Simulation summary

1. 1T-HfSe2 in P-3m1: LDA unit cell volume 69.15 Å³, number of atoms in the cell 3
2. tetragonal YAg2 in I4/mmm: HSE06 unit cell volume (6 atoms) 129.5 Å³